GLLB-SC run on Cd5HgSTe5 [Pmm2] finished: electron effective mass = 0.06 electron masses
r2SCAN run on Na₂Cd(SO₄)₂ [C2/c, No. 15] finished: electron density of states mass = 0.57 m_e, effective density of conduction states at 300 K = 1.1e+19 per cm³, distance to the next conduction band = 1.29 eV, hole mass = 3.4 m_e, hole density of states mass = 5.4 m_e, effective density of valence states at 300 K = 3.2e+20 per cm³
r2SCAN run on TmAuAl [Pnma, No. 62] finished: width of hyperbolic range = 0.00 eV, mean interband ε2 from 800 to 2500 nm = 33
r2SCAN run on Ni₉CuGe₂ [P4/mmm, No. 123] finished: reflectance (450 nm) = 62 %, reflectance (550 nm) = 65 %, reflectance (633 nm) = 67 %, reflectance (650 nm) = 67 %
PET-OMAD-S (machine-learned potential) run on TaS4 [P4/mcc] finished: lowest optical phonon at the zone centre (negative if imaginary) = 93.15 cm⁻¹
r2SCAN+rVV10 run on Ba₃Ag₄Bi₄ [Immm, No. 71] finished: calculated band gap with spin-orbit coupling = 0.00 eV
r2SCAN run on Ca₃AgAl₃Ge₂ [P6̄2m, No. 189] finished: field gradient Vzz (Al) = -1.37 ×10²¹ V/m², field gradient's asymmetry (Al) = 0.26, quadrupole coupling size (Al) = 4.84 MHz, highest NQR line (Al) = 1.43 MHz, field gradient Vzz (Ge) = -12.8 ×10²¹ V/m², field gradient's asymmetry (Ge) = 0.00
r2SCAN run on HfZrAs₂S₂ [Imm2, No. 44] finished: quadrupole coupling size (Zr) = 12.1 MHz, highest NQR line (Zr) = 3.33 MHz, field gradient Vzz (As) = 19.8 ×10²¹ V/m², field gradient's asymmetry (As) = 0.43, quadrupole coupling size (As) = 149 MHz, highest NQR line (As) = 76.5 MHz
HSE06 run on Mn₂SiO₄ [Fddd, No. 70] finished: mean altermagnetic splitting in HSE06 = 0.174 eV
r2SCAN+rVV10 run on C₂₄H₁₂B₂N₄S₄ [P1̄, No. 2] finished: electron mass (at 7° from c) = 0.84 m_e, electron mass (at 15° from [11−1]) = 7.7 m_e
r2SCAN run on Pt₂Bi₃ [R3̄c, No. 167] finished: density = 12.99 g/cm³, energy above competing phases = 69 meV/atom, cohesive energy = 3.85 eV/atom, states at Fermi level = 0.43 per eV per atom
HSE06 + SOC run on Cu₂HgSiSe₂S₂ [C2, No. 5] finished: undoped Seebeck coefficient (600 K) = -551 μV/K, undoped Seebeck coefficient (900 K) = -396 μV/K